Calculated properties

ScRhIn₂ (space group Cmcm) / r2SCAN / cell volume per atom: 20.2 Å³ per atom
MgGa₂S₃Se (space group P1) / HSE06 / theoretical Eg (direct): 3.540 eV / reciprocal of the direction-averaged inverse hole effective mass: 0.634 m0 / modulus of rigidity (Hill average): 22.77 GPa / polycrystalline Young's modulus (Hill): 57.52 GPa / Poisson's ratio (Voigt–Reuss–Hill average): 0.263 / longitudinal sound speed in the polycrystalline material: 4.527 km/s
MgMnTaO₆ (space group P4₂nm) / HSE06 / theoretical minimum direct band gap: 0.20 eV
ScAlV₂O₆ (space group P1) / r²SCAN+U and HSE06 (remark: signs depend on the cell's orientation) / piezoelectric constant d31: 1.1 pC/N / piezoelectric constant d32: 0.0 pC/N / piezoelectric constant d33: -0.6 pC/N / piezoelectric constant d34: -3.1 pC/N / piezoelectric constant d35: -0.8 pC/N / piezoelectric constant d36: -1.1 pC/N
La2MgPdO6 (space group R-3) / r2SCAN / E_form: -2.70 eV atom⁻¹
MnPtRhO6 (space group P-31c) / r2SCAN / site-projected magnetic moment of Pt: 0.09 μB / site-projected magnetic moment of Rh: 0.35 μB
LaGaOS₂ (space group Pca2₁) / r2SCAN / shortest Ga–S bond length: 2.17 Å / shortest La–O bond length: 2.39 Å
RbTlV₂Cl₈ (space group R3̄) / r²SCAN+U+rVV10 / n-type DOS effective mass: 11 m0 / effective density of states in the conduction band at room temperature: 9.1e+20 per cm³ / gap to the next-higher conduction band in the same spin channel: 0.00 eV / energy of the opposite-spin conduction band minimum above the CBM: 0.86 eV / valence-band hole effective mass: 5.4 m0 / density-of-states mass md* for holes: 6.7 m0
cadmium silicon phosphide (space group I4̄2d), +1.5% strain applied along the [100] axis / BLYP / lowest optical-branch frequency at the BZ center (negative for an imaginary mode): 65.64 cm^-1
Ba2CaC6O6N6 (space group R-3), Mn on Ca's site, in equilibrium with the phases into which the crystal would decompose / r²SCAN with HSE06 band edges (remark: further charges may be stable) / formation energy in the -2 charge state with the Fermi level at the valence band maximum: 12.76 eV
Tl6WO12 (space group R-3) / r2SCAN / hole effective mass in the ab plane: 5.8 m0 / hole mass parallel to the c-axis: 7.6 m0
Zn3Si (space group Pmm2) / HSE06 / E_form: 0.25 eV atom⁻¹
ZnGaAlO4 (space group Imma), holes / r²SCAN + spin-orbit coupling / max. power factor/τ (T = 300 K): 48 ×10¹⁰ W/(m K² s) / max. power factor/τ (T = 600 K): 62 ×10¹⁰ W/(m K² s) / max. power factor/τ (T = 900 K): 69 ×10¹⁰ W/(m K² s)
aluminum antimonate (space group Cmm2) / HSE06 / theoretical band-gap energy: 1.14 eV
aluminum arsenide, oxygen–hydrogen complex (O_As–Hᵢ) / HSE06 / (+2/0) CTL above the VBM: 0.21 eV / (+2/0) CTL below the CBM: 1.88 eV
manganese hexafluorosilicate (space group R3̄) / r²SCAN+U / TN: 1.2 K / magnetic ordering temperature in the mean-field approximation: 1.8 K / θCW: -2.0 K / total magnon bandwidth W_mag: 0.20 meV / highest magnon speed: 0.13 km/s / slowest magnon speed: 0.05 km/s
CsCrV₂O₇ (space group P2/c) / r²SCAN+rVV10 / theoretical band-gap energy: 1.33 eV
gallium(III) phosphide, hydrogen–hydrogen complex (Hᵢ–Hᵢ) / HSE06 / binding energy for Hᵢ⁻¹ + Hᵢ⁺¹ -> (Hᵢ-Hᵢ)⁰ (isolated defects minus complex): 2.26 eV
ZnGa₁₄Sn (space group P4/mmm) / r2SCAN / CIE 1976 lightness: 97 / a*: 0.00 / CIELAB b*: 0.00 / C* (CIELAB color): 0.00
amorphous Sb₀.₅₃Te₀.₂₆Se₀.₂₁ / r²SCAN+rVV10 (remark: a learned potential made the glass) / density: 5.741 g/cm^3 / Young's modulus of elasticity: 21.380 GPa / mean number of nearest neighbours: 2.753 / mean bond length: 2.821 Å / formation energy per atom (E_form): -0.026 eV atom⁻¹
Fe₁₃Si₃ (space group Pm3̄m) / r2SCAN / maximum local magnetic moment: 2.85 μB / magnetisation μ0M: 2.01 T / magnitude of the spin polarisation P at the Fermi energy: 48 % / energetic preference for ferromagnetism over the lowest-lying alternative ordering: 94 meV per magnetic atom
Cu₂MnGeTe₂S₂ (space group C2) / r2SCAN / formation energy relative to the convex hull: 69 meV/atom / E_coh per atom: 3.55 eV atom⁻¹ / density: 5.16 g/cm^3 / spin-orbit-corrected formation energy per atom: -0.378 eV atom⁻¹
pyrochlore La2Hf2O7 (space group Fd-3m), Mg on La's site, in the growth that favours it most / r²SCAN with HSE06 band edges / midgap formation energy: 0.07 eV
Cs₂LiLuBi₂ (space group Ibam) / r²SCAN+rVV10 shifted to the HSE06 gap / refractive index na at 589 nm: 3.22 / n (E ∥ b, λ = 589 nm): 3.08 / refractive index n in the crystallographic c direction at λ = 589 nm: 4.01
Fe6GaGe (space group P4/mmm) / PBEsol / resistivity ρa at room temperature: 17 micro-ohm cm / electrical resistivity along the c axis at room temperature: 19 micro-ohm cm
Ag₃(NO₃)₂(N₃) (space group Cmc2₁), electrons / HSE06 + spin-orbit coupling / thermopower at room temperature for a doping level of 1e+18 cm⁻³: -684 μV K⁻¹ / thermopower at room temperature for a doping level of 1e+19 cm⁻³: -486 μV K⁻¹ / thermopower at room temperature for a doping level of 1e+20 cm⁻³: -287 μV K⁻¹ / thermopower at room temperature for a doping level of 1e+21 cm⁻³: -92 μV K⁻¹
PtCu₂Au₅ (space group Pbam) / r2SCAN / cell volume per atom: 15.8 Å³ per atom
Na₃LiBe₂H₈ (space group P3̄m1) / r²SCAN shifted to the HSE06 gap / threshold energy for direct absorption of 1 per micrometer: 6.35 eV / theoretical absorption onset relative to the band gap: 0.53 eV / threshold energy for direct absorption of 10 per micrometer: 6.65 eV / α_direct at λ = 589 nm: 0.00 per μm / ideal solar cell efficiency for a 0.5 μm thick absorber with direct absorption only: 0.0 %
V₈CN₂ (space group C2/m) / r2SCAN / C44: 85.9 GPa / C55: 111 GPa / C66: 96.4 GPa / C15: -20.2 GPa / C25: 18.8 GPa / C35: -11.2 GPa
NaGeP (space group P63mc), (11-20) surface, 9.0 Å film / HSE06 / average nearest-neighbor distance: 2.531 Å / separation of the film's two opposite outermost atomic planes: 7.511 Å / separation of the closest pair of atoms: 2.265 Å
HfTi3 (space group Pmmn) / r2SCAN (remark: metallic, and in good metals electrons carry most of the heat) / ratio of bulk to shear moduli (K/G): 2.15 / longitudinal sound velocity vL: 5.07 km/s / speed of sound (transverse waves): 2.72 km/s / Debye velocity: 3.03 km/s / Debye temperature θD: 341 K / minimum lattice thermal conductivity: 0.83 W/m·K
VSe (space group P63/mmc), -1.2% biaxial strain in the (10-10) plane / r2SCAN (remark: not the ground state; doubtful) / E(ε) − E(0): 2.560 meV/atom